DFT results

Task: estimate the r²SCAN + spin-orbit coupling result for tetragonal Ti3Ni4Bi2Sb2 (titanium nickel bismuth antimonide) in #121 (remark: The undoped crystal's own electrons and holes change the coefficient by 10 μV/K or more up to 10¹⁹ per cm³ at 600 K and up to 10²⁰ at 900 K, and the second set's often at heavier doping and lower temperature too. Those values, of which some even have their sign reversed, hang on the gap, and on giving electrons and holes the same relaxation time. HSE06 gives these bands a gap of 0.63 eV).
Answer: relaxation-time-normalized electrical conductivity of the undoped crystal parallel to the a axis at room temperature 7.9e-05 ×10¹⁸ per Ω m s, relaxation-time-normalized electrical conductivity of the undoped crystal parallel to the a axis at 600 K 0.049 ×10¹⁸ per Ω m s, relaxation-time-normalized electrical conductivity of the undoped crystal parallel to the a axis at 900 K 0.52 ×10¹⁸ per Ω m s, intrinsic electrical conductivity in the c direction divided by the relaxation time at room temperature 5.7e-05 ×10¹⁸ per Ω m s, intrinsic electrical conductivity in the c direction divided by the relaxation time at 600 K 0.033 ×10¹⁸ per Ω m s and intrinsic electrical conductivity in the c direction divided by the relaxation time at 900 K 0.38 ×10¹⁸ per Ω m s

Task: estimate the HSE06 + spin-orbit coupling result for orthorhombic tantalum nickel sulfide in #63.
Answer: intrinsic electrical conductivity in the c direction divided by the relaxation time at room temperature 0.00029 ×10¹⁸ per Ω m s, intrinsic electrical conductivity in the c direction divided by the relaxation time at 600 K 0.066 ×10¹⁸ per Ω m s and intrinsic electrical conductivity in the c direction divided by the relaxation time at 900 K 0.46 ×10¹⁸ per Ω m s

Task: estimate the HSE06 + spin-orbit coupling result for zinc-blende CdSe in F-43m.
Answer: 900 K conductivity-to-relaxation-time ratio (undoped) 0.00093 ×10¹⁸ per Ω m s

Task: estimate the r²SCAN + spin-orbit coupling result for YMoN3 in P21/m.
Answer: conductivity-to-relaxation-time ratio (undoped, most conductive direction, 900 K) 0.0010 ×10¹⁸ per Ω m s, undoped electrical conductivity normalised by relaxation time τ (second principal axis, 900 K) 0.00087 ×10¹⁸ per Ω m s and undoped σ/τ along the least conducting axis at 900 K 0.00047 ×10¹⁸ per Ω m s

Task: estimate the HSE06 + spin-orbit coupling result for orthorhombic ordered ZnTe0.8S0.2 in #44.
Answer: relaxation-time-normalized electrical conductivity of the undoped crystal parallel to the a axis at 900 K 6.1e-05 ×10¹⁸ per Ω m s, σ_b/τ (undoped, 900 K) 3e-05 ×10¹⁸ per Ω m s and intrinsic electrical conductivity in the c direction divided by the relaxation time at 900 K 4.1e-05 ×10¹⁸ per Ω m s

Task: estimate the r²SCAN + spin-orbit coupling result for orthorhombic gallium(III) selenide in #44 (remark: The undoped crystal's own electrons and holes change the coefficient by 10 μV/K or more up to 10¹⁸ per cm³ at 900 K, and the second set's often at heavier doping and lower temperature too. Those values hang on the gap, and on giving electrons and holes the same relaxation time. r2SCAN usually makes a gap too narrow. HSE06 gives these bands a gap of 1.61 eV).
Answer: relaxation-time-normalized electrical conductivity of the undoped crystal parallel to the a axis at 600 K 0.00016 ×10¹⁸ per Ω m s, relaxation-time-normalized electrical conductivity of the undoped crystal parallel to the a axis at 900 K 0.011 ×10¹⁸ per Ω m s, σ_b/τ (undoped, 600 K) 7.1e-05 ×10¹⁸ per Ω m s, σ_b/τ (undoped, 900 K) 0.0042 ×10¹⁸ per Ω m s, intrinsic electrical conductivity in the c direction divided by the relaxation time at 600 K 9.9e-05 ×10¹⁸ per Ω m s and intrinsic electrical conductivity in the c direction divided by the relaxation time at 900 K 0.0062 ×10¹⁸ per Ω m s

Task: estimate the HSE06 + spin-orbit coupling result for CrB-type vanadium monoboride.
Answer: 300 K conductivity-to-relaxation-time ratio (undoped) 360 ×10¹⁸ per Ω m s, 600 K conductivity-to-relaxation-time ratio (undoped) 350 ×10¹⁸ per Ω m s and 900 K conductivity-to-relaxation-time ratio (undoped) 350 ×10¹⁸ per Ω m s

Q: What does r²SCAN + spin-orbit coupling give for orthorhombic K2PdAs2 (potassium palladium arsenide) in #63 (remark: The undoped crystal's own electrons and holes change the coefficient by 10 μV/K or more up to 10¹⁸ per cm³ at 600 K and up to 10¹⁹ at 900 K, and the second set's often at heavier doping and lower temperature too. Those values hang on the gap, and on giving electrons and holes the same relaxation time. r2SCAN usually makes a gap too narrow. HSE06 gives these bands a gap of 1.53 eV)?
A: The relaxation-time-normalized electrical conductivity of the undoped crystal parallel to the a axis at 600 K is 0.0090 ×10¹⁸ per Ω m s, the relaxation-time-normalized electrical conductivity of the undoped crystal parallel to the a axis at 900 K is 0.20 ×10¹⁸ per Ω m s, the σ_b/τ (undoped, 600 K) is 0.00067 ×10¹⁸ per Ω m s, the σ_b/τ (undoped, 900 K) is 0.017 ×10¹⁸ per Ω m s, the intrinsic electrical conductivity in the c direction divided by the relaxation time at 600 K is 0.014 ×10¹⁸ per Ω m s and the intrinsic electrical conductivity in the c direction divided by the relaxation time at 900 K is 0.33 ×10¹⁸ per Ω m s.